[r²SCAN] Hf4Ru5Sn in P4/mmm: reflectance at 450 nm = 48 %, reflectance at 550 nm = 46 %, reflectance at 633 nm = 50 %, reflectance at 650 nm = 50 %
[r²SCAN] CuAg2Zn3 in C2/m: reflectance at 450 nm = 67 %, reflectance at 550 nm = 71 %, reflectance at 633 nm = 76 %, reflectance at 650 nm = 76 %
[r²SCAN] ZrVIr in Imma: reflectance at 450 nm = 57 %, reflectance at 550 nm = 57 %, reflectance at 633 nm = 60 %, reflectance at 650 nm = 59 %
[r²SCAN] La3Rh2Cu2Ge2Si2 in Immm: reflectance at 450 nm = 40 %, reflectance at 550 nm = 42 %, reflectance at 633 nm = 47 %, reflectance at 650 nm = 48 %
[r²SCAN] Ba3Ga2Al4 in C2/m: reflectance at 450 nm = 48 %, reflectance at 550 nm = 47 %, reflectance at 633 nm = 45 %, reflectance at 650 nm = 45 %
[r2SCAN+rVV10] AuBi in Fm-3m: reflectance at 450 nm = 83 %, reflectance at 550 nm = 80 %, reflectance at 633 nm = 78 %, reflectance at 650 nm = 76 %
[r2SCAN+rVV10] BiPt2Te2 in P6_3/mmc: reflectance at 450 nm = 58 %, reflectance at 550 nm = 56 %, reflectance at 633 nm = 58 %, reflectance at 650 nm = 57 %
[r²SCAN] Hf4C2S in R-3m: reflectance at 450 nm = 35 %, reflectance at 550 nm = 43 %, reflectance at 633 nm = 51 %, reflectance at 650 nm = 53 %
[r²SCAN] epsilon-NbN in P6_3/mmc: reflectance at 450 nm = 69 %, reflectance at 550 nm = 73 %, reflectance at 633 nm = 75 %, reflectance at 650 nm = 76 %
[r²SCAN] HfPd14Cu in P4/mmm: reflectance at 450 nm = 56 %, reflectance at 550 nm = 63 %, reflectance at 633 nm = 68 %, reflectance at 650 nm = 69 %
[r²SCAN] CaLaSn2 in Amm2: reflectance at 450 nm = 49 %, reflectance at 550 nm = 42 %, reflectance at 633 nm = 44 %, reflectance at 650 nm = 44 %
[r²SCAN] Ag9Zn2Al in P4/mmm: reflectance at 450 nm = 72 %, reflectance at 550 nm = 77 %, reflectance at 633 nm = 81 %, reflectance at 650 nm = 84 %